r²SCAN gives Nb3InS6 [P-62m] a spin polarization of the current (negative for minority spin) of 0.00 %, a min. plasma freq. over all directions of 2.22 eV, a maximum plasma frequency over all directions of 2.50 eV, a ρ0λ of 30.3 10⁻¹⁶ Ω m², a best-axis ρλ product of 27.7 10⁻¹⁶ Ω m² and a ρ0λ along the worst transport axis of 37.3 10⁻¹⁶ Ω m².